First-principles data

Na2GeTeS4 (I-4, no. 82); DFT-r2SCAN; m_n* parallel to the (001) plane: 0.96 mₑ; c-axis electron effective mass: 4.5 mₑ
(130) BeTi3O surface (Cmcm, no. 63); DFT-r2SCAN; work function Φ: 3.9 eV
Ti5NbC3 (C2/m); DFT-r2SCAN; shear modulus G: 119 GPa; E: 299 GPa; ν: 0.25; crystal density: 5.10 g/cm³; inverse volume compressibility: 202 GPa; universal elastic anisotropy index: 0.24
Ti7Sr2O16 (R-3, no. 148), neutral vacancy on the Sr sublattice, Sr-rich growth conditions; DFT-r2SCAN; net magnetic moment change Δμ: 0.0 μ_B
PdCo4Sc (F-43m, no. 216); DFT-r2SCAN; magnetic moment per atom: 1.1 μB/atom
IrAgKF6 (P312, no. 149); DFT-r2SCAN; magnetic moment per atom: 0.0 μB/atom
Al3Cu3NbTa (P4mm, no. 99), +3% (001) biaxial strain; PET-OMAD-S (machine-learned potential); strain energy: 16.42 meV atom⁻¹; avg. in-plane stress (+ = tension): 5.557 GPa
MoVTa (Imma, no. 74), sheared by +1.2% between the [010] and [001] axes; DFT-HSE06; calculated band-gap energy: 0.0 eV